DFT results

We ran r2SCAN+rVV10 on a-Ge₄₈Se₁₅S₃₇ (at.%) (remark: a learned potential made the glass) and found that its vibrational entropy (300 K) is 4.20 k_B per atom and its E_ZPE is 33.7 meV per atom. We ran r2SCAN+rVV10 on a-Sb₂₆Se₃₇S₃₇ (at.%) (remark: a learned potential made the glass) and found that its vibrational entropy (300 K) is 4.83 k_B per atom and its E_ZPE is 28.9 meV per atom. When a-Ta₂O₅–TiO₂ (86.9 mol% Ta₂O₅, 13.1 mol% TiO₂) is calculated with r2SCAN+rVV10 (remark: a learned potential made the glass), the vibrational entropy (300 K) is 2.43 k_B per atom and the E_ZPE is 72.1 meV per atom. When a-Al₂O₃–HfO₂–SiO₂ (75.4 mol% Al₂O₃, 12.3 mol% HfO₂, 12.3 mol% SiO₂) is calculated with r2SCAN+rVV10 (remark: a learned potential made the glass), the vibrational entropy (300 K) is 1.61 k_B per atom and the E_ZPE is 90.6 meV per atom. We ran r2SCAN+rVV10 on a-(HfO₂)₀.₅₉₅(TiO₂)₀.₃₂₄(Y₂O₃)₀.₀₈₁ (remark: a learned potential made the glass) and found that its vibrational entropy (300 K) is 2.35 k_B per atom and its E_ZPE is 69.0 meV per atom. We ran r2SCAN+rVV10 on a-Si₀.₇₅Al₀.₂₅O₁.₃₆N₀.₃₄ (remark: a learned potential made the glass) and found that its vibrational entropy (300 K) is 1.56 k_B per atom and its E_ZPE is 103 meV per atom. We ran r2SCAN+rVV10 on a-B₁₅C₆₁H₂₄ (density 2.814 g/cm³) (remark: a learned potential made the glass; the glass is under strong stress) and found that its vibrational entropy (300 K) is 0.440 k_B per atom and its E_ZPE is 205 meV per atom. When a-Si₀.₈₉La₀.₁₁O₀.₅₁N₀.₉₅ is calculated with r2SCAN+rVV10 (remark: a learned potential made the glass), the vibrational entropy (300 K) is 1.50 k_B per atom and the E_ZPE is 104 meV per atom. We ran r2SCAN+rVV10 on a-B₅₁C₄₉ (at.%, density 1.772 g/cm³) (remark: a learned potential made the glass) and found that its vibrational entropy (300 K) is 0.929 k_B per atom and its E_ZPE is 134 meV per atom. We ran r2SCAN+rVV10 on a-ZrO₂–TeO₂ (39 mol% ZrO₂, 61 mol% TeO₂) (remark: a learned potential made the glass) and found that its vibrational entropy (300 K) is 2.67 k_B per atom and its E_ZPE is 64.4 meV per atom. When a-Si₇₇N₁₈C₅ (density 2.630 g/cm³) is calculated with r2SCAN+rVV10 (remark: a learned potential made the glass), the vibrational entropy (300 K) is 2.01 k_B per atom and the E_ZPE is 77.3 meV per atom. We ran r2SCAN+rVV10 on a-(HfO₂)₀.₇₁₈(La₂O₃)₀.₁₄₇(Al₂O₃)₀.₁₃₅ (remark: a learned potential made the glass) and found that its vibrational entropy (300 K) is 2.44 k_B per atom and its E_ZPE is 68.1 meV per atom. When amorphous Fe77B13Nb10 is calculated with DFT-r2SCAN (remark: a learned potential made the glass), the vibrational entropy (300 K) is 3.30 k_B per atom and the E_ZPE is 43.3 meV per atom. We ran r2SCAN+rVV10 on amorphous La51Al34Zr15 oxynitride with 16% N (remark: a learned potential made the glass) and found that its vibrational entropy (300 K) is 2.56 k_B per atom and its E_ZPE is 65.7 meV per atom. When a-Ge₅₀Te₂₃Se₂₇ (at.%) is calculated with r2SCAN+rVV10 (remark: a learned potential made the glass), the vibrational entropy (300 K) is 5.12 k_B per atom and the E_ZPE is 23.8 meV per atom. When amorphous Sb22Se78 is calculated with r2SCAN+rVV10, the vibrational entropy (300 K) is 5.41 k_B per atom and the E_ZPE is 22.6 meV per atom. When a-(Ta₂O₅)₀.₅₃₇(Bi₂O₃)₀.₃₁₅(TiO₂)₀.₁₄₈ is calculated with r2SCAN+rVV10 (remark: a learned potential made the glass), the vibrational entropy (300 K) is 2.73 k_B per atom and the E_ZPE is 65.8 meV per atom. We ran r2SCAN+rVV10 on a-Ga₂₈Te₆₆Se₆ (at.%) (remark: a learned potential made the glass) and found that its vibrational entropy (300 K) is 5.48 k_B per atom and its E_ZPE is 21.3 meV per atom. We ran r2SCAN+rVV10 on amorphous 9.2Na₂O·10.9K₂O·12.3BaO·8.1Al₂O₃·2.4SiO₂·57.2P₂O₅ (remark: a learned potential made the glass) and found that its vibrational entropy (300 K) is 2.15 k_B per atom and its E_ZPE is 95.0 meV per atom. When Zr₆₃Ti₂₇Al₁₀ amorphous alloy (at.%) is calculated with DFT-r2SCAN (remark: a learned potential made the glass), the vibrational entropy (300 K) is 4.32 k_B per atom and the E_ZPE is 29.0 meV per atom. When a-(SiO₂)₀.₈₃₇(P₂O₅)₀.₁₆₃ is calculated with r2SCAN+rVV10 (remark: a learned potential made the glass), the vibrational entropy (300 K) is 1.72 k_B per atom and the E_ZPE is 106 meV per atom. We ran r2SCAN+rVV10 on amorphous Ge30Sb21S49 (remark: a learned potential made the glass) and found that its vibrational entropy (300 K) is 4.23 k_B per atom and its E_ZPE is 34.3 meV per atom. We ran DFT-r2SCAN on Fe₆₀Co₂₀Si₆B₁₄ amorphous alloy (at.%) (remark: a learned potential made the glass) and found that its vibrational entropy (300 K) is 3.10 k_B per atom and its E_ZPE is 46.2 meV per atom. We ran r2SCAN+rVV10 on an amorphous solid of 64.0% SiO2, 36.0% Li2O by moles (remark: a learned potential made the glass) and found that its vibrational entropy (300 K) is 1.78 k_B per atom and its E_ZPE is 92.6 meV per atom.